Simulation summary

According to r2SCAN, tetragonal Sr2AuAl4Si3 in P-4m2, No. 115 has an unscreened Drude plasma energy of 4.20 eV, a minimum Drude plasma frequency over polarization directions of 1.15 eV, a lowest plasmon energy ħω_pl of 13.58 eV, a solar absorptance α_s (opaque) of 39 %, a visible transmittance T_vis at a film thickness of 10 nm of 22 % and a width of the hyperbolic region of 0.60 eV. At the r2SCAN level, hexagonal Sc3Pd2Au3 in P-62m, No. 189 shows an unscreened Drude plasma energy of 3.56 eV, a minimum Drude plasma frequency over polarization directions of 3.16 eV, a lowest plasmon energy ħω_pl of 11.00 eV, a Q_LSP (−ε′/ε″) at 633 nm of 0.13, a solar absorptance α_s (opaque) of 42 % and a visible transmittance T_vis at a film thickness of 10 nm of 30 %. According to r2SCAN, cubic CeV2Al20 in Fd-3m, No. 227 has an unscreened Drude plasma energy of 2.75 eV, a lowest plasmon energy ħω_pl of 16.26 eV, a Q_LSP (−ε′/ε″) at 633 nm of 0.58, a solar absorptance α_s (opaque) of 29 %, a visible transmittance T_vis at a film thickness of 10 nm of 17 % and a mean interband ε″ (800–2500 nm) of 87. At the r2SCAN+rVV10 level, BaSr2As6 in Cmmm shows an unscreened Drude plasma energy of 4.14 eV, a minimum Drude plasma frequency over polarization directions of 2.92 eV, a lowest plasmon energy ħω_pl of 12.58 eV, a Q_LSP (−ε′/ε″) at 633 nm of 0.15, a solar absorptance α_s (opaque) of 52 % and a visible transmittance T_vis at a film thickness of 10 nm of 50 %. According to r2SCAN, Nb3In in P4/mmm has an unscreened Drude plasma energy of 3.96 eV, a minimum Drude plasma frequency over polarization directions of 3.52 eV, a lowest plasmon energy ħω_pl of 18.75 eV, a Q_LSP (−ε′/ε″) at 633 nm of 0.04, a solar absorptance α_s (opaque) of 39 % and a visible transmittance T_vis at a film thickness of 10 nm of 17 %. According to r2SCAN, tetragonal BiHfGe2O8 in I-4m2, No. 119 has an unscreened Drude plasma energy of 2.42 eV, a minimum Drude plasma frequency over polarization directions of 0.33 eV, a lowest plasmon energy ħω_pl of 1.31 eV, an interband threshold energy E_ib of 1.88 eV, a transparency window width above the plasmon energy of 0.57 eV and a solar absorptance α_s (opaque) of 75 %. According to r2SCAN+rVV10, Ba2Au4SnBi3 in P-4m2 has an unscreened Drude plasma energy of 3.44 eV, a minimum Drude plasma frequency over polarization directions of 2.24 eV, a lowest plasmon energy ħω_pl of 10.82 eV, a Q_LSP (−ε′/ε″) at 633 nm of 0.08, a solar absorptance α_s (opaque) of 43 % and a visible transmittance T_vis at a film thickness of 10 nm of 27 %. At the r2SCAN level, orthorhombic MgZrAgSn in Pmmm, No. 47 shows an unscreened Drude plasma energy of 4.38 eV, a minimum Drude plasma frequency over polarization directions of 3.30 eV, a lowest plasmon energy ħω_pl of 14.15 eV, a solar absorptance α_s (opaque) of 48 %, a visible transmittance T_vis at a film thickness of 10 nm of 27 % and a width of the hyperbolic region of 0.00 eV. According to r2SCAN, SrIrAl2 in Cmcm has an unscreened Drude plasma energy of 4.24 eV, a minimum Drude plasma frequency over polarization directions of 1.92 eV, a lowest plasmon energy ħω_pl of 13.85 eV, a Q_LSP (−ε′/ε″) at 633 nm of 0.92, a solar absorptance α_s (opaque) of 42 % and a visible transmittance T_vis at a film thickness of 10 nm of 48 %. At the r2SCAN+rVV10 level, orthorhombic Y4SnTe3 in Cmmm, No. 65 shows an unscreened Drude plasma energy of 4.18 eV, a minimum Drude plasma frequency over polarization directions of 4.08 eV, a lowest plasmon energy ħω_pl of 15.57 eV, a solar absorptance α_s (opaque) of 59 %, a visible transmittance T_vis at a film thickness of 10 nm of 46 % and a width of the hyperbolic region of 0.00 eV. According to r2SCAN, CuP4 in P21/c has an unscreened Drude plasma energy of 3.07 eV, a minimum Drude plasma frequency over polarization directions of 2.85 eV, a solar absorptance α_s (opaque) of 59 %, a visible transmittance T_vis at a film thickness of 10 nm of 38 %, a width of the hyperbolic region of 0.00 eV and a mean interband ε″ (800–2500 nm) of 15. According to r2SCAN, HfTiAg4 in P4/mmm has an unscreened Drude plasma energy of 2.86 eV, a minimum Drude plasma frequency over polarization directions of 2.22 eV, a lowest plasmon energy ħω_pl of 10.68 eV, a solar absorptance α_s (opaque) of 47 %, a visible transmittance T_vis at a film thickness of 10 nm of 26 % and a width of the hyperbolic region of 0.00 eV.